According to r2SCAN+rVV10, the Nb8In(110) surface in I4/mmm (13.9 Å thick) has an electronic DOS in a window of about ±0.2 eV centered on the Fermi energy of 1.077 states/eV per atom. According to HSE06 + SOC, CdGa4As4S in R3m has a σ/τ (undoped, 600 K) of 2.9e-05 ×10¹⁸ per Ω m s and a σ/τ (undoped, 900 K) of 0.0024 ×10¹⁸ per Ω m s. According to PBE0, a V(O) center in monoclinic zirconium(IV) oxide in P21/c has a transition level ε(+2/+1) measured from the VBM of 4.04 eV, a transition level ε(+1/0) measured from the VBM of 4.41 eV and a transition level ε(0/-1) measured from the VBM of 5.37 eV. According to r²SCAN, CaCu2Al5 in Immm has a bulk resistivity times mean free path along the axis where the product is largest of 19.7 ×10⁻¹⁶ Ω m². At the r²SCAN level, Li3Sc2NpSe6 in C2/m shows an energy above the convex hull of 17 meV per atom, a cohesion energy of 4.48 eV/atom, a volumetric mass density of 5.16 g/cm³ and a DFT+SOC formation energy of -1.775 eV/atom. According to r2SCAN+rVV10, CdC10N2H8Br2 in Cmmm has a dE_g/dP of -131 meV/GPa, a theoretical band gap volume deformation potential of 2.24 eV, a theoretical direct band gap deformation potential ∂Eg,dir/∂ln V of 0.41 eV and a hydrostatic bulk modulus of 17.1 GPa. At the r²SCAN level, chi-WCo3 shows a plasma frequency of 2.33 eV, a Fermi velocity vF (rms) of 1.86 ×10⁵ m/s, a ρ0 × λ of 18.9 ×10⁻¹⁶ Ω m², a lowest Drude plasma frequency of 2.33 eV, a maximum plasma frequency of 2.35 eV and a resistivity × MFP along the best axis of 17.8 ×10⁻¹⁶ Ω m². According to r²SCAN, ThHfFe2H6 in R-3m has a B/G ratio of 1.71, a longitudinal speed of sound of 5.17 km s⁻¹, a vt of 2.96 km s⁻¹, an average sound velocity of 3.29 km s⁻¹, a Debye temperature (ΘD) of 470 K and a minimal lattice thermal conductivity (k_min) of 1.4 W m⁻¹ K⁻¹.